## LaZr (Pbcm)
DFT-r2SCAN results
La 5d partial density of states at the Fermi level per eV per La atom: 0.95
La 4f partial density of states at the Fermi level per eV per La atom: 0.13
Zr 4d partial density of states at the Fermi level per eV per Zr atom: 1.02

## Fe5Ga(100) (Cmmm), 5.9 Å thick film
HSE12 results
remark: doubtful: it includes the strain energy of another functional's geometry
E_surf: 1.94 J m-2

## K2SrNi(NO2)6 (Fm-3)
r2SCAN+U results
energy above hull (E_hull): 111 meV per atom
D_calc: 2.89 g cm⁻³

## MgCuSi (P4/nmm)
DFT-PBEsol results
formation energy from the elements: -0.19 eV/atom

## SrAg2Te2 (P-3m1), electrons
HSE06 with spin–orbit coupling results
Seebeck coefficient at 900 K and a carrier concentration of 1e+18 cm⁻³: -396 uV/K
Seebeck coefficient at 900 K and a carrier concentration of 1e+19 cm⁻³: -209 uV/K
Seebeck coefficient at 900 K and a carrier concentration of 1e+20 cm⁻³: -87 uV/K

## Sr4La5In5Ta2O24(1-11) (P-1)
DFT-r2SCAN results
E_surf: 1.14 J m-2

## Ti3WCoAl5 (P4mm)
PET-OMat-S (machine-learned potential) results
elastic stiffness constant C44: 108.9 GPa
Poisson's ratio (Hill): 0.289
polycrystalline longitudinal sound velocity: 6.206 km s⁻¹
polycrystalline shear wave velocity: 3.382 km s⁻¹
Debye temperature ΘD from the average sound velocity: 454.1 K

## Mg4ZnO5 (R-3m)
DFT-PBEsol results
lowest q = 0 optical phonon frequency ν_opt (minus sign if imaginary): 112.8 cm⁻¹
average high-frequency dielectric constant: 3.490
isotropic average of the lattice thermal conductivity tensor at 300 K: 13.32 W/m·K
lattice contribution to the thermal conductivity normal to the c axis at 300 K: 16.28 W/m·K
lattice thermal conductivity in the c direction at 300 K: 7.414 W/m·K
Tr(κL)/3 at 300 K with zero isotopic mass variance: 13.99 W/m·K

## K3NaFe2O8 (P-3m1)
r2SCAN+U results
avg. Bader charge (K): 0.88 e
avg. Bader charge (Na): 0.89 e
avg. Bader charge (Fe): 1.88 e
avg. Bader charge (O): -0.91 e

## non-crystalline S37Se37Sb26
r2SCAN+rVV10 results
remark: a learned potential made the glass; this method failed its lab check; its conductivities tend to be low
harmonic (Allen-Feldman) thermal conductivity at 600 K: 0.154 W/m·K

## CdZn2O3 (Cc)
DFT-HSE06 results
calculated minimum direct band gap: 1.73 eV
calculated E_gap with SO coupling: 1.72 eV
D_calc: 6.09 g cm⁻³
signed distance to the hull of all other phases (positive above): 31 meV per atom

## β-ZnP2 (P21/c), interstitial Na
the study of a defect (r2SCAN, against HSE06's band edges) results
defect formation energy E_f (EF at midgap, most favorable chemical potentials): 0.83 eV

## NaNiIO6 (P312)
DFT-r2SCAN results
average vibrational frequency of the sodium atoms: 174 cm⁻¹
average vibrational frequency of the nickel atoms: 368 cm⁻¹
average vibrational frequency of the iodine atoms: 264 cm⁻¹
average vibrational frequency of the oxygen atoms: 482 cm⁻¹

## Hg2Tl6SeS2 (C2/m)
r2SCAN+rVV10 results
main component Vzz of the EFG tensor at Se: 8.29 ×10²¹ V/m²
selenium electric field gradient (EFG) asymmetry parameter: 0.69
main component Vzz of the EFG tensor at S: -2.92 ×10²¹ V/m²
sulfur electric field gradient (EFG) asymmetry parameter: 0.42
abs(CQ) for S: 4.91 MHz
position of the highest-frequency peak in the sulfur NQR spectrum: 2.52 MHz

## ordered In0.5Al0.5N (I-42d)
DFT-r2SCAN results
remark: signs depend on the cell's orientation
NLO coefficient d14: 1.42 pm/V

## strontium pyrotantalate (C2/m)
DFT-r2SCAN results
minimum Ta–O interatomic distance: 1.84 Å
minimum Sr–O interatomic distance: 2.43 Å

## Y5Co (C2/m)
DFT-r2SCAN results
minimum Y–Co interatomic distance: 2.88 Å
first-neighbor distance r(Y–Y): 3.35 Å

## NaInP2S6 (Fdd2)
r2SCAN+rVV10 results
avg. Bader charge (Na): 0.87 e
avg. Bader charge (In): 1.46 e
avg. Bader charge (P): 1.31 e
avg. Bader charge (S): -0.82 e

## TlRhF5 (C2/c)
DFT-HSE06 results
calculated minimum direct band gap: 1.74 eV

## SmUO4 (R-3m)
r2SCAN+U results
minimum U–O interatomic distance: 2.13 Å
minimum Sm–O interatomic distance: 2.42 Å

## ScAl2(11-20) (P6/mmm), 11.1 Å thick film
mBEEF results
electron work function: 4.40 eV

## Sr4MnF10 (I4/m)
DFT-HSE06 results
largest unsigned sphere-projected magnetic moment among manganese sites: 4.49 Bohr magnetons

## LiTl2IrCl6 (P-3m1)
r2SCAN+rVV10 results
normalized first moment of the occupied Cl 3p projected density of states about the VBM: -3.18 eV

## YAlF6 (Fm-3m), interstitial F
DFT-HSE06 results
(+1/0) charge transition level above the VBM: 0.39 eV
(+1/0) charge transition level below the CBM: 9.17 eV
(0/-1) charge transition level above the VBM: 2.94 eV
(0/-1) charge transition level below the CBM: 6.62 eV